Simulation summary

| formula | space group | method | cell volume per atom [Å3/atom] |
|---|---|---|---|
| HfMoB2 | Amm2 | DFT (r2SCAN) | 11.4 |
| tetragonal Zr2Pt2O | No. 123 | BEEF-vdW | 16.4 |
| RbNa2NpBr6 | R3 | r2SCAN+rVV10 | 33.8 |
| tetragonal Bi2ZnPd9 | No. 123 | DFT (r2SCAN) | 16.3 |